Simulation summary

We ran GGA-PBEsol on trigonal Hg3Cd5S7Se [P3m1, No. 156] and found that its conventional cell volume is 407.8 Å³ and its number of formula units Z is 1.
When chalcopyrite CdGeAs2 is calculated with HSE, the unit cell volume (Z = 4) is 405.1 Å³.